According to HSE06, ordered Sn0.25Si0.25Ge0.5 (Pm) has a volume of the conventional unit cell of 200.0 Å³, a number of atoms in the cell of 8 and a volume per atom of 25.00 Å³. At the r²SCAN level, CsFe2S3 (Cmcm) shows a volume of the unit cell of 629.3 Å³ and a number of formula units Z of 4. According to WC, AgBGeS4 (I-4) has a cell volume V (Z = 2) of 277.7 Å³. According to r2SCAN+rVV10, ZnY2As2Se (I4/mmm) has a unit cell volume of 277.0 Å³, a number of atoms in the cell of 12 and a volume per atom of 23.08 Å³. According to PBEsol, TaAgF6 (R-3m) has a cell volume (hexagonal axes, Z = 3) of 339.4 Å³ and a volume per atom of 14.14 Å³. At the HSE06 level, WAlO4 (C2/m) shows a cell volume (Z = 4) of 236.2 Å³ and a volume per atom of 9.840 Å³. At the PET-OMat-S (machine-learned potential) level, Pb16Sr7Ba (Pm) shows a conventional cell volume of 836.9 Å³, a number of formula units Z of 1 and a volume per atom of 34.87 Å³. At the r²SCAN level, Cu2Sb-type AlMnGe (P4/nmm) shows a unit cell volume of 89.04 Å³, a number of formula units Z of 2 and a volume per atom of 14.84 Å³. At the r2SCAN+U level, VNb2O5 (Pca21) shows a unit-cell volume (32 atoms) of 368.3 Å³. At the r²SCAN level, AlSc2B5N8 (Cm) shows a volume of the conventional unit cell of 284.5 Å³, a number of atoms in the cell of 32 and a volume per atom of 8.892 Å³. According to PBE0, AuHf8Zr7O32 (P1) has a volume of the conventional unit cell of 539.5 Å³ and a number of formula units Z of 1. At the PBEsol level, Hf2N (P42/mnm) shows a unit cell volume of 90.50 Å³ and a number of atoms in the cell of 6. According to LDA, Zr2HfB6 (P6/mmm) has a volume of the unit cell of 87.93 Å³, a number of atoms in the cell of 9 and a volume per atom of 9.770 Å³. According to PBEsol, Cs2CuAuI6 (I4/mmm) has a cell volume (Z = 2) of 764.0 Å³. According to PBEsol, AlCa2GeP (P21/m) has a cell volume V (10 atoms) of 232.1 Å³ and a volume per atom of 23.21 Å³. At the r2SCAN+rVV10 level, CsRbI2 (P4/mmm) shows a cell volume of 176.6 Å³ and a number of formula units Z of 1. According to WC, TlY2CsS4 (P-6m2) has a unit cell volume (8 atoms) of 210.8 Å³ and a volume per atom of 26.36 Å³. According to r²SCAN, BaSrBiSbO6 (F-43m) has a volume of the conventional unit cell (40 atoms) of 619.6 Å³ and a volume per atom of 15.49 Å³. At the HSE06 level, Zr4IrCu (Cmmm) shows a volume of the unit cell (Z = 2) of 231.0 Å³. According to r²SCAN, Zn3CuCa (Cmcm) has a unit-cell volume of 358.2 Å³ and a number of formula units Z of 4. According to non-SCC DFTB (tight binding), SiO2 (Pna21) has a volume of the unit cell of 167.2 Å³ and a number of formula units Z of 4. At the r2SCAN+U level, MnFr4O4F (P21/m) shows a unit cell volume of 581.0 Å³ and a number of formula units Z of 2. At the AM05 level, AlBi3O (Pm-3m) shows a volume of the unit cell (Z = 1) of 117.1 Å³. At the PBE level, zinc-blende CdTe (F-43m) shows a cell volume (8 atoms) of 287.2 Å³.